crystal & symmetry & theory & remark & result \\
\hline
VRe & Pm-3m & LAK & - & conventional cell volume 28.41 Å³; number of formula units Z 1 \\
3R-ZrCl2 & - & rev-vdW-DF2 & - & unit cell volume (hexagonal axes) 190.0 Å³; number of formula units Z 3 \\
Na3V(CO3)(PO4) & P21/m, no. 11 & r²SCAN+U & - & cell volume 306.8 Å³; number of atoms in the cell 26 \\
Ag2Zn8Ga & C2/m, no. 12 & r²SCAN+rVV10 & - & cell volume V 327.6 Å³; number of formula units Z 2; volume per atom 14.89 Å³ \\
TiMoB4 & Cmcm, no. 63 & DFT (r2SCAN) & - & cell volume V (24 atoms) 205.7 Å³; volume per atom 8.570 Å³ \\
ZrGeSi2O8 & Cmm2, no. 35 & AM05 & - & cell volume V 229.0 Å³; number of formula units Z 2; volume per atom 9.542 Å³ \\
LaAu4Ag & F-43m & DFT (r2SCAN) & - & volume of the conventional unit cell 491.8 Å³; number of formula units Z 4 \\
VFe2Ni2 & C2/m & MACE-MPA-0 (machine-learned potential) & not the ground state & conventional cell volume (10 atoms) 116.0 Å³; volume per atom 11.60 Å³ \\
CdTiSeO6 & P312, no. 149 & LAK & - & cell volume 106.7 Å³; number of atoms in the cell 9; volume per atom 11.85 Å³ \\
Hf3TaN4 & Pm-3m, no. 221 & DFT (r2SCAN) & - & cell volume V 90.64 Å³; number of formula units Z 1 \\
Hf4CO & I41md, no. 109 & DFT (r2SCAN) & - & cell volume (Z = 4) 377.9 Å³ \\
TlGeCl3 & Pc, no. 7 & r²SCAN+rVV10 & - & unit-cell volume (20 atoms) 567.6 Å³ \\
GaAl2B2N5 & Imm2, no. 44 & hybrid DFT (HSE06) & - & unit cell volume (20 atoms) 171.2 Å³; volume per atom 8.562 Å³ \\
TaRuCoCu & F-43m, no. 216 & PET-OMat-S (machine-learned potential) & - & conventional cell volume (Z = 4) 217.8 Å³ \\
monoclinic GaTe & - & PET-MAD-S 1.6+D3(BJ) (machine-learned potential) & - & unit cell volume (24 atoms) 727.6 Å³ \\
ordered Hg0.5Zn0.5Te & I-42d, no. 122 & hybrid DFT (HSE06) & - & volume of the conventional unit cell 511.3 Å³; number of atoms in the cell 16 \\